Computed values

Ge5SnS5Se in P3m1 by DFT (PBEsol) → volume of the unit cell (Z = 1) 243.4 Å³
PtHgTl in P-62m by DFT-LDA → unit cell volume (9 atoms) 180.6 Å³
Ag2HfCl6 in R-3 by HSE06+D3 → unit cell volume (hexagonal axes, Z = 3) 643.1 Å³
α-BaZn2As2 in Pnma by r2SCAN+rVV10 → cell volume (20 atoms) 455.8 Å³
MgZnSe2 in Pm by PET-OMat-S+D3(BJ) (machine-learned potential) → cell volume 388.4 Å³, number of formula units Z 4
Pb2ZnOsO6 in C2/m by r2SCAN meta-GGA → volume of the unit cell (20 atoms) 251.6 Å³
CuGaSe2 in Pmn21 by DFT (PBEsol) → volume of the unit cell 177.4 Å³, number of atoms in the cell 8
CdZnO2 in P63/mmc by r2SCANh → conventional cell volume 120.5 Å³, number of formula units Z 2, volume per atom 15.07 Å³
Y2AgCuO4 in P2/c by r2SCAN meta-GGA → unit-cell volume (Z = 2) 241.8 Å³
HfTi3O8 in P2/c by r2SCAN+U → unit cell volume 258.0 Å³, number of formula units Z 2
RaSrCaFeO6 in F-43m by r2SCAN+rVV10 → cell volume V 545.3 Å³, number of atoms in the cell 40
AgPb2Se6 in I4/mcm by r2SCAN+rVV10 → volume of the unit cell (Z = 4) 898.6 Å³, volume per atom 24.96 Å³
CdInS2Cl in P3m1 by rev-vdW-DF2 → unit-cell volume 123.4 Å³, number of atoms in the cell 5, volume per atom 24.68 Å³
Ra2CaC6O6N6 in R-3 by r2SCAN meta-GGA → unit cell volume (hexagonal axes, 63 atoms) 807.7 Å³
Lu4Ni in Pbcm by DFT (PBE) → unit cell volume 506.6 Å³, number of formula units Z 4, volume per atom 25.33 Å³
Sr2CuTiS5 in Cmc21 by r2SCAN meta-GGA → cell volume (36 atoms) 772.6 Å³